{"compound": "HfTaNb", "space_group": "P3m1", "method": "HSE06", "calculated band gap [eV]": 0.00}
{"compound": "monoclinic LiBaAlF6", "space_group": "P21/c", "method": "r2SCAN", "C46 [GPa]": -2.5}
{"compound": "triclinic Fe7(PO4)6 (0 1 -1)", "space_group": "P-1", "system": "terminated by O (out of FeO), with half a plane of O, Fe (out of FeO) and PO2 beneath, from the bulk band edges", "method": "r2SCAN+U", "surface electron affinity (EA) [eV]": 5.32}
{"compound": "monoclinic WPt2Ni2", "space_group": "C2/m", "system": "neutral point defect V_{W}, 30-atom supercell", "method": "r2SCAN+rVV10", "electronic DOS in a window of about ±0.4 eV centered on the Fermi energy [states/eV per atom]": 1.052}